r²SCAN+rVV10 predicts that sanguite (potassium trichloridocuprate(II)) (P21/c, monoclinic) (remark: without LO-TO splitting) has a highest-frequency Γ mode without LO–TO splitting of 339 cm⁻¹. optB88-vdW gives BaAuZnIn (R3m) (remark: without LO-TO splitting) a highest-frequency Γ mode without LO–TO splitting of 157 cm⁻¹. PBEsol predicts that BaSnS3 (R-3c, rhombohedral) (remark: without LO-TO splitting) has a highest-frequency Γ mode without LO–TO splitting of 336 cm⁻¹. LDA predicts that K6O2S (P-31m, trigonal) (remark: without LO-TO splitting) has a highest-frequency Γ mode without LO–TO splitting of 315 cm⁻¹. r²SCAN+U gives BaSr3Mn4O12 (P-3m1, trigonal) (remark: without LO-TO splitting) a highest-frequency Γ mode without LO–TO splitting of 800 cm⁻¹. SG4 gives RbTaF6 (Fm-3m) (-1% uniaxial strain along [001]) (remark: without LO-TO splitting) a highest-frequency Γ mode without LO–TO splitting of 683 cm⁻¹. r2SCAN predicts that A15 V3Pb (remark: without LO-TO splitting) has a highest-frequency Γ mode without LO–TO splitting of 238 cm⁻¹. r2SCAN gives Co7NiSi16 (Fm-3m, cubic) (remark: without LO-TO splitting) a highest-frequency Γ mode without LO–TO splitting of 398 cm⁻¹.